Calculated properties

r2SCAN with HSE06 band edges predicts that a Si substitutional on N (SiN) in cubic AlN (F-43m) (remark: further charges may be stable) has a trap level Et − Ev (+2/+3) of 1.14 eV, a trap depth Ec − Et (+2/+3) of 3.42 eV, a trap level Et − Ev (+1/+2) of 1.63 eV, a trap depth Ec − Et (+1/+2) of 2.93 eV, a trap level Et − Ev (0/+1) of 2.41 eV and a donor ionization energy (0/+1) of 2.15 eV. In the lab, AlN (P63mc) shows a defect level below the conduction band of 0.32 eV (for Si, donor, activation energy, Hall effect).
r2SCAN with HSE06 band edges predicts that a Ga substitutional on Sn (GaSn) in rutile SnO2 (remark: further charges may be stable) has an acceptor ionization energy (−1/0) of 0.95 eV and a trap depth Ec − Et (−1/0) of 1.89 eV.
r2SCAN with HSE06 band edges gives an O substitutional on Cl (OCl) in Hg2P3Cl (C2/c) a trap level Et − Ev (−1/+1) of 1.19 eV and a trap depth Ec − Et (−1/+1) of 0.55 eV.
hybrid DFT (HSE06) predicts that Sn on the Sr site (SnSr) in tetragonal perovskite SrSnO3 (remark: further charges may be stable) has a trap level Et − Ev (0/+2) of 2.17 eV and a trap depth Ec − Et (0/+2) of 1.31 eV.
DD-RSH-CAM predicts that Nb on Sn's site in 2H-SnS2 (P-3m1) has a trap level Et − Ev (0/+1) of 1.24 eV, a donor ionization energy (0/+1) of 1.46 eV, an acceptor ionization energy (−1/0) of 2.41 eV and a trap depth Ec − Et (−1/0) of 0.28 eV.
DD-RSH-CAM gives interstitial Li (Li_i) in AcCl3 (P6_3/m) (remark: further charges may be stable) a trap level Et − Ev (0/+1) of 7.34 eV and a donor ionization energy (0/+1) of 0.61 eV.
hybrid DFT (HSE06) gives a Fe substitutional on Ca (FeCa) in ordered Sr0.5Ca0.5Te0.5Se0.5 (R3m) a trap level Et − Ev (0/+1) of 0.05 eV, a donor ionization energy (0/+1) of 2.36 eV, an acceptor ionization energy (−1/0) of 2.00 eV and a trap depth Ec − Et (−1/0) of 0.41 eV.
r2SCAN with HSE06 band edges gives a F substitutional on O (F_O) in brannerite-type CdV2O6 (C2/m) (site 4i at 0.33 0 0.87) (remark: further charges may be stable) a trap level Et − Ev (0/+1) of 2.36 eV and a donor ionization energy (0/+1) of 1.33 eV.
hybrid DFT (HSE06) gives a C substitutional on N (CN) in Ba2BN2F (Pnma) (site 4c at 0.31 0.25 0.74) a trap level Et − Ev (0/+1) of 0.74 eV, a donor ionization energy (0/+1) of 2.95 eV, an acceptor ionization energy (−1/0) of 1.53 eV and a trap depth Ec − Et (−1/0) of 2.16 eV.
DFT (r2SCAN) gives In on Hf's site next to N on O's site in monoclinic HfO2 (P21/c) a trap level Et − Ev (+3/+4) of 0.02 eV, a trap level Et − Ev (+1/+3) of 0.76 eV and a trap level Et − Ev (−2/+1) of 1.31 eV.
hybrid DFT (HSE06) gives La on Al's site next to Y on Al's site in alpha-Al2O3 (R-3c) (remark: some electrons of La_Al–Y_Al(-2) may be the host's own) a trap level Et − Ev (−2/−1) of 8.02 eV and a trap depth Ec − Et (−2/−1) of 0.09 eV.
r2SCAN with HSE06 band edges predicts that a Mo substitutional on Ti (MoTi) in ordered PbZr0.5Ti0.5O3 (R3m) has a trap level Et − Ev (+1/+2) of 2.36 eV, a trap depth Ec − Et (+1/+2) of 1.53 eV, a trap level Et − Ev (0/+1) of 2.63 eV, a donor ionization energy (0/+1) of 1.25 eV, an acceptor ionization energy (−1/0) of 2.81 eV and a trap depth Ec − Et (−1/0) of 1.07 eV.